First-principles data

PBEsol run on MnSr2F6 (Cmce), with the lattice vectors of Sr2CuF6 finished: average electron effective mass = 1.17 mₑ
r2SCAN run on ordered Mg0.5Zn0.5Se (I-42d) finished: average electron effective mass = 0.18 mₑ
r2SCAN run on NaCoNbSe3 (P21/m) finished: average electron effective mass = 0.66 mₑ
PBEsol run on Pb2Ge3O8 (C2/m) finished: average electron effective mass = 0.50 mₑ
r2SCAN run on MoWBiNaO8 (I-4) finished: average electron effective mass = 1.30 mₑ
r2SCAN run on Ir3LaBa4O12 (C2/m) finished: average electron effective mass = 3.50 mₑ
r2SCAN+rVV10 run on YHo3Na4Se8 (R-3m) finished: average electron effective mass = 0.52 mₑ
r2SCAN run on Ga3In3P4As2 (P3m1) finished: average electron effective mass = 0.19 mₑ
r2SCAN+rVV10 run on RbYCl4 (C2/c) finished: average electron effective mass = 6.00 mₑ
PBEsol+D3(BJ) run on C2H6N4Se2 (P21/c), +1.5% biaxial strain in the (001) plane finished: average electron effective mass = 3.16 mₑ
HSE06+D3 run on C6H14Se5 (C2), at 3 GPa finished: average electron effective mass = 0.84 mₑ
N12-SX run on PbHg3S4 (P-43m) finished: average electron effective mass = 0.44 mₑ